DFT-HSE06 run on bixbyite indium oxide, Si-for-In substitution adjacent to a W-for-In substitution (remark: shallow levels aren't counted) finished: lowest-energy charge state throughout the bandgap = 4 e